{"compound": "Bi₂AlGa", "space_group": "P3m1, no. 156", "method": "PET-OMat-S (machine-learned potential)", "volume of the unit cell [Å³]": 135.3, "number of formula units Z": 1, "volume per atom [Å³]": 33.82}
{"compound": "TaVTiS₆", "space_group": "P3m1, no. 156", "method": "HSE06+D3(BJ)", "volume of the unit cell (Z = 1) [Å³]": 157.1, "volume per atom [Å³]": 17.46}
{"compound": "Hf2GaB", "space_group": "R3m", "method": "DFT (r2SCAN)", "volume of the unit cell (hexagonal axes) [Å³]": 209.9, "number of atoms in the cell": 12}
{"compound": "V₂Ti₂C₃N", "space_group": "R-3m, no. 166", "method": "hybrid DFT (HSE06)", "volume of the unit cell (hexagonal axes) [Å³]": 219.1, "number of formula units Z": 3, "volume per atom [Å³]": 9.130}
{"compound": "TiRuAuSn", "space_group": "I-4m2", "method": "PET-OMAD-S (machine-learned potential)", "volume of the unit cell [Å³]": 129.6, "number of atoms in the cell": 8, "volume per atom [Å³]": 16.20}
{"compound": "Fe₃Pr₂B₄C₂", "space_group": "C2/c, no. 15", "method": "DFT (PBE)", "volume of the unit cell [Å³]": 479.2, "number of formula units Z": 4}
{"compound": "antifluorite Mg2Sn", "space_group": "Fm-3m", "method": "DFT (r2SCAN)", "volume of the unit cell [Å³]": 309.0, "number of formula units Z": 4, "volume per atom [Å³]": 25.75}
{"compound": "TiLi₂Se₃", "space_group": "Imm2, no. 44", "method": "optB88-vdW", "volume of the unit cell [Å³]": 295.1, "number of formula units Z": 2}
{"compound": "Ti₂Pt₂Li₂O₉", "space_group": "P-1, no. 2", "method": "DFT (r2SCAN)", "volume of the unit cell [Å³]": 159.1, "number of atoms in the cell": 15}
{"compound": "La3PdAl3Si2", "space_group": "P-62m", "method": "DFT (r2SCAN)", "volume of the unit cell [Å³]": 200.9, "number of formula units Z": 1}
{"compound": "AlVLiH₆", "space_group": "P-31c, no. 163", "method": "DFT (r2SCAN)", "volume of the unit cell (Z = 2) [Å³]": 146.2}
{"compound": "Sc₂NiMg", "space_group": "P4/mmm, no. 123", "method": "DFT (r2SCAN)", "volume of the unit cell [Å³]": 75.16, "number of formula units Z": 1}
{"compound": "CaCO3", "space_group": "R32", "method": "optB86b-vdW", "volume of the unit cell (hexagonal axes) [Å³]": 186.4, "number of atoms in the cell": 15}
{"compound": "Cu₂AuPt₂", "space_group": "C2/m, no. 12", "method": "PET-OMat-S (machine-learned potential)", "volume of the unit cell [Å³]": 147.1, "number of formula units Z": 2}
{"compound": "Ga₃Y₂N₅", "space_group": "I4/mmm, no. 139", "method": "DFT (r2SCAN)", "volume of the unit cell (20 atoms) [Å³]": 239.2}
{"compound": "HgTe5", "space_group": "P3221", "method": "DFT (r2SCAN)", "volume of the unit cell [Å³]": 633.1, "number of atoms in the cell": 18}
{"compound": "ThHfF₈", "space_group": "I-4m2, no. 119", "method": "DFT (PBEsol)", "volume of the unit cell [Å³]": 280.1, "number of atoms in the cell": 20}
{"compound": "Zr₄As₃", "space_group": "I-43d, no. 220", "method": "DFT (r2SCAN)", "volume of the unit cell (Z = 4) [Å³]": 543.8}
{"compound": "VZrHfS₆", "space_group": "P3m1, no. 156", "method": "MACE-MPA-0+D3(BJ) (machine-learned potential)", "volume of the unit cell (Z = 1) [Å³]": 180.5, "volume per atom [Å³]": 20.06}
{"compound": "Al₂CoSc", "space_group": "Pnma, no. 62", "method": "DFT (r2SCAN)", "volume of the unit cell [Å³]": 499.8, "number of formula units Z": 8}
{"compound": "BGaP₂", "space_group": "R3m, no. 160", "method": "DFT (PBEsol)", "volume of the unit cell (hexagonal axes) [Å³]": 187.4, "number of atoms in the cell": 12}
{"compound": "NaCl-type aluminum arsenide", "method": "PET-OMAD-S (machine-learned potential)", "volume of the unit cell [Å³]": 144.1, "number of atoms in the cell": 8, "volume per atom [Å³]": 18.01}
{"compound": "CuTi", "space_group": "R-3m, no. 166", "method": "EAM (force field)", "remark": "doubtful: it relaxed to a cell whose proportions differ from the given one's by over 8%", "volume of the unit cell (hexagonal axes, 6 atoms) [Å³]": 90.15}
{"compound": "MgMo4AlC2", "space_group": "P-6m2", "method": "SOGGA", "volume of the unit cell (8 atoms) [Å³]": 108.0}
{"compound": "sodium chloride", "method": "WC", "volume of the unit cell (Z = 4) [Å³]": 179.0, "volume per atom [Å³]": 22.38}
{"compound": "AlAu₃", "space_group": "Fmmm, no. 69", "method": "PET-MAD-S 1.6 (machine-learned potential)", "volume of the unit cell [Å³]": 268.4, "number of formula units Z": 4}
{"compound": "In₂AgAsTe₂", "space_group": "I-4m2, no. 119", "method": "vdW-DF-cx", "volume of the unit cell (Z = 2) [Å³]": 390.6}
{"compound": "AlB2-type hafnium diboride", "method": "DFT (PBEsol)", "volume of the unit cell [Å³]": 29.19, "number of formula units Z": 1}
{"compound": "tetraindium tritelluride", "space_group": "R-3m, no. 166", "method": "DFT-LDA", "volume of the unit cell (hexagonal axes, Z = 3) [Å³]": 599.1}
{"compound": "Hf₆GeSi", "space_group": "Pm-3, no. 200", "method": "DFT (r2SCAN)", "volume of the unit cell [Å³]": 156.9, "number of formula units Z": 1, "volume per atom [Å³]": 19.61}
{"compound": "C₁₀H₆N₄O₄", "space_group": "Fmmm, no. 69", "method": "DFT-LDA", "volume of the unit cell (96 atoms) [Å³]": 847.4}
{"compound": "CoBa₂N₂", "space_group": "I4/mmm, no. 139", "method": "DFT (PBEsol)", "volume of the unit cell [Å³]": 204.2, "number of atoms in the cell": 10}